Calculated properties

Formula	Space group	System	Functional	Remark	Result
PtBaSi	P-6m2	-	DFT-r2SCAN	-	average volume per atom 25.6 Å³ per atom
GaAl2BN4	I-42m	-	DFT-PBEsol	-	lowest zone-center optical phonon frequency (negative if imaginary) 263.2 cm^-1; ε∞ (isotropic average) 5.238; zero-frequency electronic refractive index (directional average) 2.289; optical anisotropy Δn (ne − no) -0.051
AlPS4	P-42c	-	DFT-r2SCAN	-	electron effective mass 0.82 m0
Au3KS2	P6_3/mmc	-	r2SCAN, of the electrons alone	-	refractive index (RI) 2.230; double refraction 0.589
SnInLiO4	Imma	-	DFT-HSE06	-	computed Eg (direct) 3.95 eV; density ρ 5.69 g/cm^3; signed distance to the hull of all other phases (positive above) 18 meV/atom
TiTa2CN2	P-6m2	-	WC	-	ΔEf -1.04 eV per atom
K3LuCl6	P-31c	-	DFT-PBE	-	density ρ 2.38 g/cm^3; signed distance to the hull of all other phases (positive above) -27 meV/atom; cohesion energy 3.70 eV per atom
Ir4AcB4	P4_2/n	H interstitial	DFT-r2SCAN	-	interstitial hydrogen binding energy -0.82 eV; change in cell volume induced by one extra hydrogen atom 3.3 Å³; Δμ_tot of the cell upon incorporation of a single H atom 0.00 μ_B
TcReW2B2	Cm	-	DFT-r2SCAN	-	average volume per atom 11.8 Å³ per atom
B1 SrSe	-	+1.5% [001] uniaxial strain	DFT-PBEsol	doubtful	electron effective mass 0.38 m0
RbN3	P4/mmm	-	PET-MAD-S 1.6+D3(BJ) (machine-learned potential)	-	elastic stiffness c44 2.02 GPa; isotropic Poisson ratio (VRH) 0.361
Ta3V2Os3	Pmm2	-	DFT-r2SCAN	-	ΔEf -0.31 eV per atom
ZnLiN	F-43m	(111) in-plane biaxial strain of +3%, no out-of-plane cell relaxation	DFT (LDA)	-	strain energy Es 16.59 meV/atom; avg. in-plane stress (+ = tension) 8.947 GPa
Li3BeTeCl3	R3m	-	r2SCAN+rVV10	-	density ρ 2.73 g/cm^3; signed distance to the hull of all other phases (positive above) 153 meV/atom; cohesion energy 3.46 eV per atom
B1 SrTe	-	biaxial ε∥ = +2.4%, (111) plane	DFT (LDA)	-	average volume per atom 35.6 Å³ per atom
RbOH·H2O	Cmc2_1	-	DFT-r2SCAN	-	K0 25 GPa